First-principles data

## ScPdGa in #189
r²SCAN results
unit-cell volume (9 atoms): 154.4 Å³
volume per atom: 17.16 Å³

## H3SBr in #160
r2SCAN+D3(BJ) results
remark: doubtful: it relaxed to a cell whose proportions differ from the given one's by over 8%
unit-cell volume (hexagonal axes): 224.5 Å³
number of atoms in the cell: 15

## Ba2In2O5 in #98
r²SCAN results
unit-cell volume: 600.5 Å³
number of formula units Z: 4

## Sr2CuNiN2 in #47
r²SCAN results
unit-cell volume (Z = 1): 101.6 Å³

## Mg2Be3SSe4 in #160
r²SCAN results
unit-cell volume (hexagonal axes): 599.4 Å³
number of atoms in the cell: 30

## SbTaAs2F2 in #187
PBE+D3(BJ) results
unit-cell volume: 105.4 Å³
number of atoms in the cell: 6

## InP
mBEEF results
unit-cell volume (Z = 4): 206.0 Å³
volume per atom: 25.75 Å³

## YHfTaO6 in #163
SOGGA11 results
unit-cell volume: 246.6 Å³
number of atoms in the cell: 18
volume per atom: 13.70 Å³

## Na4GeO4 in #2
r²SCAN results
unit-cell volume: 241.7 Å³
number of formula units Z: 2
volume per atom: 13.43 Å³

## Ag6ScAl5O12 in #162
MACE-MPA-0 (machine-learned potential) results
unit-cell volume: 286.7 Å³
number of formula units Z: 1
volume per atom: 11.95 Å³

## Y2(CN2)NCl in #65
r²SCAN results
unit-cell volume (Z = 4): 438.2 Å³
volume per atom: 15.65 Å³

## Ta2NbCN2 in #8
PET-OMat-S (machine-learned potential) results
unit-cell volume (24 atoms): 282.6 Å³
volume per atom: 11.78 Å³

## KIn2CAs in #99
r²SCAN results
unit-cell volume (5 atoms): 131.5 Å³

## Li2VO2(AsO4) in Pna21
r2SCAN+U results
unit-cell volume (40 atoms): 428.8 Å³

## HgMn3S2Te2 in Cm
HSE results
unit-cell volume: 882.9 Å³
number of atoms in the cell: 32

## CdHg3Se2Te2 in Cmm2
DFT-LDA results
unit-cell volume: 485.6 Å³
number of formula units Z: 2
volume per atom: 30.35 Å³

## CrCuSeTe in P3m1
GGA-PBEsol results
unit-cell volume (4 atoms): 74.77 Å³
volume per atom: 18.69 Å³

## W2NiIr3Co2 in #6
MACE-MPA-0 (machine-learned potential) results
unit-cell volume: 107.0 Å³
number of atoms in the cell: 8

## Mg4N2S in #63
r²SCAN results
unit-cell volume: 370.7 Å³
number of atoms in the cell: 28

## Cd2SnGeAs4 in #82
PET-MAD-S 1.6 (machine-learned potential) results
unit-cell volume (16 atoms): 428.7 Å³

## AgGaTeSe in #9
r2SCAN+rVV10 results
unit-cell volume: 435.4 Å³
number of atoms in the cell: 16
volume per atom: 27.21 Å³

## La2Hf2O7 pyrochlore
HSE results
unit-cell volume (Z = 8): 1247 Å³

## Th3Ni3Bi4 in #220
GGA-PBE results
unit-cell volume (Z = 4): 952.0 Å³

## Al2PSb in #156
SevenNet-0+D3(BJ) (machine-learned potential) results
unit-cell volume (4 atoms): 95.96 Å³